Calculated properties

YZr3N4 (Pm-3m); r2SCAN; lowest optical phonon at the zone centre (negative if imaginary) 190.2 cm⁻¹; mean linear thermal expansion coefficient at 300 K 6.938 10⁻⁶/K; mean Grüneisen parameter at 300 K 1.863; heat capacity at constant pressure at 300 K 163.68 J/(mol K); entropy at 298.15 K 155.84 J/(mol K)
Sr2Pt4AgGe3 (P-4m2); r2SCAN; energy above hull 40 meV/atom; cohesive energy 4.83 eV/atom; states at Fermi level 0.45 per eV per atom; unenhanced Sommerfeld coefficient 10.6 mJ/(mol K²); density 10.59 g/cm³; formation energy with spin-orbit coupling -0.717 eV/atom
WMoIrPt (Pmmm); PET-OMAD-S (machine-learned potential); lowest optical phonon at the zone centre (negative if imaginary) 93.00 cm⁻¹; mean linear thermal expansion coefficient at 300 K 6.624 10⁻⁶/K; mean Grüneisen parameter at 300 K 2.287; heat capacity at constant pressure at 300 K 96.76 J/(mol K); entropy at 298.15 K 140.16 J/(mol K)
tetragonal MnLaNP (P4/nmm, no. 129), +1.5% (001) biaxial strain; PBEsol+DMFT; electronic heat capacity coefficient γ 14.348 mJ/(mol K²)
tetragonal GaNi2Ti3 (P4/mmm, no. 123); PBEsol+DMFT; electronic heat capacity coefficient γ 19.722 mJ/(mol K²)
Y2Rh2Ir3B4 (Fmmm); r2SCAN; energy above hull 51 meV/atom; cohesive energy 6.73 eV/atom; states at Fermi level 0.28 per eV per atom; unenhanced Sommerfeld coefficient 7.2 mJ/(mol K²); density 11.11 g/cm³; formation energy with spin-orbit coupling -0.785 eV/atom
monoclinic IrSn3S8 (C2/m, no. 12); r2SCAN+rVV10; isochoric heat capacity (50 K) 60 J/(mol K); isochoric heat capacity (100 K) 145 J/(mol K); isochoric heat capacity (200 K) 239 J/(mol K); isochoric heat capacity (298 K) 269 J/(mol K); isochoric heat capacity (600 K) 292 J/(mol K); isochoric heat capacity (1000 K) 296 J/(mol K)
cubic Al4GaAgS8 (F-43m, no. 216); r2SCAN, harmonic, at constant volume; harmonic heat capacity at 298 K by r2SCAN 304 J/(mol K)